Calculated properties

According to HSE, In₇AlAs₈ [F4̄3m] has a cell volume of 1773 Å³, a number of formula units Z of 4 and a volume per atom of 27.71 Å³.
At the r²SCAN level, TiIr [P4/mmm] shows a volume of the conventional unit cell (Z = 1) of 29.83 Å³.
At the PET-MAD-S 1.6+D3(BJ) (machine-learned potential) level, SrCaRuH₆ [F4̄3m] shows a unit-cell volume of 396.2 Å³ and a number of formula units Z of 4.
According to SCAN, monazite-type LaVO₄ has a unit cell volume (24 atoms) of 331.7 Å³.
At the PET-MAD-S 1.6 (machine-learned potential) level, ZnSiP₂ [Pna2₁] shows a unit-cell volume of 303.7 Å³ and a number of atoms in the cell of 16.
According to r²SCAN, lautite (CuAsS) has a unit cell volume of 230.9 Å³ and a number of formula units Z of 4.
According to r²SCAN, In₃AlNSb₃ [Amm2] has a cell volume of 449.2 Å³ and a number of atoms in the cell of 16.
At the r²SCAN level, V4GaAlN2 [P-6m2] shows a unit-cell volume (8 atoms) of 93.12 Å³.
According to r²SCAN, AgCuAl₂Se₄ [Amm2] has a cell volume (Z = 2) of 369.2 Å³.
According to r²SCAN, YPd3H [P63/mmc] has a unit-cell volume of 145.4 Å³ and a number of atoms in the cell of 10.
According to GGA-PBEsol, ScTaNO [P6̄m2] has a cell volume V (8 atoms) of 85.95 Å³ and a volume per atom of 10.74 Å³.
According to r²SCAN, NaRh6As4 [P-6m2] has a unit cell volume (Z = 1) of 168.1 Å³ and a volume per atom of 15.28 Å³.
At the r²SCAN level, SiGe [R3m] shows a unit cell volume (hexagonal axes) of 641.2 Å³, a number of formula units Z of 15 and a volume per atom of 21.37 Å³.
According to SevenNet-l3i5 (machine-learned potential), Al₃BAs₄ [P4̄3m] has a cell volume V of 167.6 Å³, a number of atoms in the cell of 8 and a volume per atom of 20.95 Å³.
At the GGA-PBE level, Al2S3 [C2/m] shows a conventional cell volume of 383.1 Å³ and a number of atoms in the cell of 20.
At the SevenNet-l3i5 (machine-learned potential) level, Ce₂GaAl₄Si [Amm2] (remark: doubtful: it relaxed to a cell whose proportions differ from the given one's by over 8%) shows a unit-cell volume of 317.6 Å³ and a number of atoms in the cell of 16.
At the GGA-PBEsol level, Cd₂SnGeAs₄ [P1] shows a unit cell volume (16 atoms) of 428.8 Å³ and a volume per atom of 26.80 Å³.
According to r²SCAN, WMoGe₂Si₂ [Cm] has a cell volume V of 170.7 Å³ and a number of formula units Z of 2.
At the GGA-PBEsol level, La₄Cd₂Zn₂Sb₃PO₄ [Fmm2] shows a unit-cell volume (Z = 4) of 1327 Å³ and a volume per atom of 20.73 Å³.
At the GGA-PBEsol level, CuGaSTe [R3m] shows a cell volume (hexagonal axes) of 268.9 Å³, a number of formula units Z of 3 and a volume per atom of 22.41 Å³.
At the GGA-PBE level, CoTi [Pm3̄m] shows a volume of the unit cell of 26.76 Å³ and a number of formula units Z of 1.
According to r2SCAN+SOC, La₃Ru₂Zn₄ [C2/m] has a unit-cell volume (Z = 2) of 397.7 Å³ and a volume per atom of 22.09 Å³.
According to HSE06+D3, KInTe2 [I4/mcm] has a unit-cell volume of 507.5 Å³ and a number of formula units Z of 4.
According to WC, Zr4InGeN2 [P-6m2] has a cell volume V of 131.5 Å³ and a number of atoms in the cell of 8.
According to GGA-PBE, HfWO₄ [Pmn2₁] has a cell volume V (Z = 2) of 146.3 Å³.
At the r²SCAN level, In3GaSbAs3 [R3m] shows a unit cell volume (hexagonal axes, 24 atoms) of 686.2 Å³.
At the PET-OMAD-S (machine-learned potential) level, Li₂LuAlO₄ [I4̄2m] (remark: doubtful: it relaxed to a cell whose proportions differ from the given one's by over 8%) shows a unit cell volume of 170.2 Å³ and a number of formula units Z of 2.
At the r2SCAN+U+rVV10 level, VReBr6 [P-31m] shows a cell volume (8 atoms) of 225.5 Å³.
According to r²SCAN, Li₂PtSb [F4̄3m] has a cell volume of 252.8 Å³, a number of formula units Z of 4 and a volume per atom of 15.80 Å³.
According to rVV10, In2S3 [Cmc21] has a unit cell volume of 494.4 Å³ and a number of formula units Z of 4.
According to GGA-PBEsol, MgNi₂O₃ [C2/m] (remark: doubtful) has a cell volume of 214.9 Å³ and a number of atoms in the cell of 24.
According to r²SCAN, RhPd [R-3m] has a cell volume (hexagonal axes, 12 atoms) of 171.7 Å³ and a volume per atom of 14.31 Å³.